Calculated properties

According to r2SCAN+DMFT at 600 K with no U on the anions, paramagnetic, from the conductivity under 0.5 eV, GeRu3O8 in Pmmm (double counting: following, bands: r2scan, kelvin: 600, wavelength: 633) (remark: as a metal, which may be false) has an effective plasma frequency ω_p from the DMFT optical spectral weight below 0.5 eV of 3.15 eV.